DFT results

* KCrSi3O8 (P-1): PBE+U (remark: another spin order may be lower) net magnetic moment 3.00 μB per formula unit